Q: What does r2SCAN+rVV10 give for Ag1 La3 N1 (Pnma)?
A: The energy above hull is 0.0 meV/atom, the cohesive energy is 4.90 eV/atom, the states at Fermi level is 0.62 per eV per atom, the unenhanced Sommerfeld coefficient is 7.30 mJ/(mol K²) and the density is 6.95 g/cm³.